Calculated properties

| Formula | Space group | Theory | Remark | Result |
|---|---|---|---|---|
| Ti3Hf | P63/mmc | HSE06 | - | volume of the unit cell 148.8 Å³; number of atoms in the cell 8; volume per atom 18.60 Å³ |
| Fe<sub>5</sub>Ni | Cmmm | r2SCAN | - | volume of the unit cell 139.6 Å³; number of atoms in the cell 12 |
| Ba<sub>2</sub>Pd<sub>3</sub>Si<sub>5</sub> | Ibam | r2SCAN | - | volume of the unit cell 794.4 Å³; number of atoms in the cell 40; volume per atom 19.86 Å³ |
| dicobalt silicide | Fm-3m | MS-B86bl | - | volume of the unit cell 142.4 Å³; number of formula units Z 4 |
| Nb2WSi2 | P4/mbm | SevenNet-0 (machine-learned potential) | - | volume of the unit cell (Z = 2) 156.8 Å³ |
| C<sub>6</sub>H<sub>8</sub>Cl<sub>6</sub>Cu<sub>2</sub>N<sub>4</sub> | P-1 | PET-OMat-S+D3(BJ) (machine-learned potential) | not the ground state | volume of the unit cell (26 atoms) 328.2 Å³ |
| HgPbTe<sub>2</sub> | R-3m | PBEsol | - | volume of the unit cell (hexagonal axes, Z = 3) 360.6 Å³ |
| AlFO<sub>5</sub>Ti<sub>2</sub> | I4/m | r2SCAN | - | volume of the unit cell 797.8 Å³; number of formula units Z 8 |
| SiGe4C | P3m1 | r2SCAN+SOC | - | volume of the unit cell (Z = 1) 112.4 Å³; volume per atom 18.73 Å³ |
| AlB<sub>4</sub>Ti<sub>3</sub> | Pmmm | r2SCAN | - | volume of the unit cell 82.00 Å³; number of formula units Z 1 |
| AlHf<sub>2</sub>Si | Amm2 | r2SCAN | - | volume of the unit cell 143.4 Å³; number of atoms in the cell 8; volume per atom 17.93 Å³ |
| In<sub>4</sub>SSe<sub>2</sub>Te | R3m | MACE-MPA-0+D3(BJ) (machine-learned potential) | - | volume of the unit cell (hexagonal axes) 729.0 Å³; number of formula units Z 3; volume per atom 30.38 Å³ |
| Cu<sub>2</sub>S<sub>2</sub>SiTe<sub>2</sub>Zn | C2 | r2SCAN | - | volume of the unit cell 350.1 Å³; number of formula units Z 2 |
| BiRbSr | R-3m | r2SCAN | - | volume of the unit cell (hexagonal axes) 870.8 Å³; number of atoms in the cell 18 |
| CMo<sub>4</sub>P<sub>2</sub> | P-62m | PBEsol | - | volume of the unit cell (21 atoms) 274.2 Å³; volume per atom 13.06 Å³ |
| Al<sub>2</sub>CsO<sub>6</sub>Ta | I4<sub>1</sub>/a | HSE06 | - | volume of the unit cell 3053 Å³; number of atoms in the cell 160; volume per atom 19.08 Å³ |
| BiNbTe4 | Imma, No. 74 | PBEsol | - | volume of the unit cell (Z = 4) 774.4 Å³ |
| B<sub>4</sub>N<sub>5</sub>Si | Imm2 | PBE | - | volume of the unit cell 544.0 Å³; number of formula units Z 4 |
| Li<sub>4</sub>N<sub>2</sub>Zn | R-3m | HSE06 | - | volume of the unit cell (hexagonal axes, 21 atoms) 214.0 Å³; volume per atom 10.19 Å³ |
| AlAs<sub>4</sub>Ga<sub>4</sub>P | R3m | SevenNet-0+D3(BJ) (machine-learned potential) | - | volume of the unit cell (hexagonal axes, 30 atoms) 668.4 Å³ |
| Al<sub>3</sub>RhSn<sub>2</sub>Y<sub>3</sub> | P-62m | optB88-vdW | - | volume of the unit cell 197.1 Å³; number of formula units Z 1 |
| MgO<sub>2</sub>Zn | I-42d | TPSSh | - | volume of the unit cell 191.2 Å³; number of formula units Z 4; volume per atom 11.95 Å³ |
| Ca2Au3ZnAl4 | P-4m2 | r2SCAN | - | volume of the unit cell (Z = 1) 198.5 Å³; volume per atom 19.85 Å³ |
| Ba<sub>2</sub>PdSr<sub>3</sub> | Immm | PET-OMAD-S (machine-learned potential) | - | volume of the unit cell (Z = 2) 568.4 Å³ |
| Be<sub>2</sub>MgP<sub>2</sub> | P-3m1 | r2SCANh | - | volume of the unit cell 71.20 Å³; number of formula units Z 1 |
| MoNaO<sub>8</sub>P<sub>2</sub> | P2<sub>1</sub>2<sub>1</sub>2<sub>1</sub> | r2SCAN+U | - | volume of the unit cell (Z = 4) 621.1 Å³; volume per atom 12.94 Å³ |
| As<sub>4</sub>K<sub>3</sub>RbSn<sub>2</sub> | Cm | PBEsol | - | volume of the unit cell 678.3 Å³; number of formula units Z 2 |
| Ag<sub>6</sub>Ca<sub>3</sub>In<sub>2</sub>Sr | R3m | optB88-vdW | - | volume of the unit cell (hexagonal axes) 845.2 Å³; number of formula units Z 3 |
| Cs2Gd2Sb2Se9 | C2/m | r2SCAN+rVV10 | - | volume of the unit cell 3624 Å³; number of formula units Z 8 |
| HgS<sub>5</sub>Zn<sub>4</sub> | R3m | PBEsol | - | volume of the unit cell (hexagonal axes) 609.0 Å³; number of atoms in the cell 30 |
| W4Rh | I4/m | r2SCAN | - | volume of the unit cell 156.0 Å³; number of formula units Z 2 |
| Ag<sub>4</sub>Bi<sub>2</sub>Ca | R-3m | MACE-MPA-0 (machine-learned potential) | - | volume of the unit cell (hexagonal axes) 499.4 Å³; number of atoms in the cell 21 |